Computed values

According to r2SCAN meta-GGA, hexagonal Yb$_5$Si$_3$ [No. 193] has a nearest-neighbour Yb–Si distance of 2.88 Å.
At the r2SCAN meta-GGA level, FeCo7 [Pmmm] shows a first-neighbor distance r(Co–Co) of 2.46 Å and a first-neighbor distance r(Fe–Fe) of 2.49 Å.
At the r2SCAN+rVV10 level, monoclinic KPrSiS$_4$ [No. 4] shows a nearest-neighbour Si–S distance of 2.09 Å, a nearest-neighbour Pr–S distance of 2.87 Å and a nearest-neighbour K–S distance of 3.22 Å.
According to r2SCAN meta-GGA, monoclinic Sc$_2$AgAl$_2$ [No. 12] has a nearest-neighbour Ag–Al distance of 2.58 Å and a nearest-neighbour Sc–Al distance of 2.89 Å.
According to r2SCAN meta-GGA, tetragonal RbBaNpO$_4$ [No. 107] has a nearest-neighbour Np–O distance of 2.01 Å, a nearest-neighbour Ba–O distance of 2.70 Å and a nearest-neighbour Rb–O distance of 2.72 Å.
At the r2SCAN meta-GGA level, tetragonal NbMnAl$_2$ [No. 123] shows a nearest-neighbour Mn–Al distance of 2.79 Å and a nearest-neighbour Nb–Al distance of 2.79 Å.
According to r2SCAN meta-GGA, monoclinic Sc$_3$Zr$_2$Fe$_2$ [No. 12] has a nearest-neighbour Zr–Fe distance of 2.58 Å and a nearest-neighbour Sc–Fe distance of 2.66 Å.
According to r2SCAN meta-GGA, hexagonal GdPdTl [No. 189] has a nearest-neighbour Pd–Tl distance of 2.82 Å and a nearest-neighbour Gd–Pd distance of 3.06 Å.